| Crystal | Space group | Theory | Result |
|---|---|---|---|
| YRu2GeSi | Fmm2 | HISS+SOC | volume of the unit cell 335.2 Å³; number of atoms in the cell 20 |
| Ba2 Ge1 Mg2 Si1 | P4mm, tetragonal | DFT (r2SCAN) | volume of the unit cell 171.3 Å³; number of formula units Z 1; volume per atom 28.55 Å³ |
| Cu3 Gd1 Pd2 | Imm2, orthorhombic | DFT (r2SCAN) | volume of the unit cell (12 atoms) 189.5 Å³ |
| O30 S19 Se1 Zr25 | C2, monoclinic | hybrid DFT (HSE06) | volume of the unit cell (150 atoms) 1986 Å³ |
| I1 Pr2 Zn2 | P6̄m2, hexagonal | DFT (r2SCAN) | volume of the unit cell (Z = 1) 138.9 Å³ |
| Ag1 Gd1 Ge1 | P6̄2m, hexagonal | DFT (r2SCAN) | volume of the unit cell (9 atoms) 189.9 Å³ |
| CuAu-ordered Ga₂AsP | - | DFT (r2SCAN) | volume of the unit cell 86.74 Å³; number of formula units Z 1; volume per atom 21.69 Å³ |
| BaZn2O3 | Immm | DFT (PBEsol) | volume of the unit cell 156.8 Å³; number of atoms in the cell 12 |
| C1 Mg1 Ta3 | Pm3̄m, cubic | PET-MAD-S 1.6 (machine-learned potential) | volume of the unit cell (Z = 1) 79.69 Å³ |
| Ba1 C8 Sr3 | C2, monoclinic | DFT (PBEsol) | volume of the unit cell (24 atoms) 472.9 Å³ |
| F2 H1 Sc1 | P4/mmm, tetragonal | SevenNet-0 (machine-learned potential) | volume of the unit cell 68.01 Å³; number of atoms in the cell 4; volume per atom 17.00 Å³ |
| Ga1 Si1 Te1 | R3̄m, rhombohedral | r²SCAN+rVV10 | volume of the unit cell (hexagonal axes) 479.0 Å³; number of atoms in the cell 18; volume per atom 26.61 Å³ |